Simulation summary

With r2SCAN meta-GGA, we obtain for Y4NpP5 (Immm) a DOS at the Fermi level (SOC included) of 0.13 per eV per atom.
With r2SCAN+rVV10, we obtain for MnPt3Te8 (R-3m) a DOS at the Fermi level (SOC included) of 0.32 per eV per atom.
With r2SCAN meta-GGA, we obtain for ScPtCu (Cmcm) a DOS at the Fermi level (SOC included) of 0.42 per eV per atom and a SOC-corrected cohesive energy of 5.08 eV per atom.
Calculations on Na4HgTl3 (P-4m2) with r2SCAN meta-GGA yield a DOS at the Fermi level (SOC included) of 0.28 per eV per atom.
With r2SCAN meta-GGA, we obtain for Mg8Ir (I4/mmm) a DOS at the Fermi level (SOC included) of 0.33 per eV per atom and a SOC-corrected cohesive energy of 2.32 eV per atom.
Calculations on TbPt4In (F-43m) with r2SCAN meta-GGA yield a DOS at the Fermi level (SOC included) of 0.54 per eV per atom.
Calculations on ScTaC (Pmmn) with r2SCAN meta-GGA yield a DOS at the Fermi level (SOC included) of 0.30 per eV per atom and a SOC-corrected cohesive energy of 7.02 eV per atom.
With r2SCAN meta-GGA, we obtain for Au4Ga3Sb3 (P3m1) a DOS at the Fermi level (SOC included) of 0.35 per eV per atom.
Calculations on Sr4IrPd (C2/c) with r2SCAN meta-GGA yield a DOS at the Fermi level (SOC included) of 0.50 per eV per atom.
With r2SCAN meta-GGA, we obtain for CaMg2Pd2Sn2 (R-3m) a DOS at the Fermi level (SOC included) of 0.45 per eV per atom.
Calculations on SrSb2 (Pnma) with r2SCAN+rVV10 yield a DOS at the Fermi level (SOC included) of 0.13 per eV per atom.
Calculations on CsTlPo2 (I4/mcm) with r2SCAN+rVV10 yield a DOS at the Fermi level (SOC included) of 0.09 per eV per atom.
With r2SCAN meta-GGA, we obtain for TiW7 (Im-3m) a DOS at the Fermi level (SOC included) of 0.34 per eV per atom and a SOC-corrected cohesive energy of 7.28 eV per atom.
Calculations on BaGaSn2 (P21/m) with r2SCAN meta-GGA yield a DOS at the Fermi level (SOC included) of 0.25 per eV per atom.
Calculations on Ta10Ge6B (P-31m) with r2SCAN meta-GGA yield a DOS at the Fermi level (SOC included) of 0.38 per eV per atom.
Calculations on GdPt2AlSi (P4/nmm) with r2SCAN meta-GGA yield a DOS at the Fermi level (SOC included) of 0.51 per eV per atom.
With r2SCAN meta-GGA, we obtain for Hf5In2Al (I4/mmm) a DOS at the Fermi level (SOC included) of 0.83 per eV per atom.
Calculations on HfZr2C3 (P-3m1) with r2SCAN meta-GGA yield a DOS at the Fermi level (SOC included) of 0.13 per eV per atom and a SOC-corrected cohesive energy of 7.70 eV per atom.
With r2SCAN meta-GGA, we obtain for Sr3Pt3Ga8 (C2/m) a DOS at the Fermi level (SOC included) of 0.31 per eV per atom.
With r2SCAN meta-GGA, we obtain for Mn6CoIr (Cmmm) a DOS at the Fermi level (SOC included) of 0.56 per eV per atom and a SOC-corrected cohesive energy of 4.02 eV per atom.
Calculations on Sr2Pt3Zn4Ga (P-4m2) with r2SCAN meta-GGA yield a DOS at the Fermi level (SOC included) of 0.42 per eV per atom.
Calculations on CaPd6Pt6 (Immm) with r2SCAN meta-GGA yield a DOS at the Fermi level (SOC included) of 1.01 per eV per atom.
Calculations on MgTa3B8 (P6/mmm) with r2SCAN meta-GGA yield a DOS at the Fermi level (SOC included) of 0.24 per eV per atom and a SOC-corrected cohesive energy of 6.75 eV per atom.
With r2SCAN+rVV10, we obtain for PtAsBr (P42/mmc) a DOS at the Fermi level (SOC included) of 0.16 per eV per atom.
With r2SCAN meta-GGA, we obtain for Sc3AsTe2 (C2/c) a DOS at the Fermi level (SOC included) of 0.59 per eV per atom.
Calculations on La2IrPd3In2 (P3m1) with r2SCAN meta-GGA yield a DOS at the Fermi level (SOC included) of 0.45 per eV per atom.
Calculations on Hf4AuGaC2 (P-6m2) with r2SCAN meta-GGA yield a DOS at the Fermi level (SOC included) of 0.55 per eV per atom.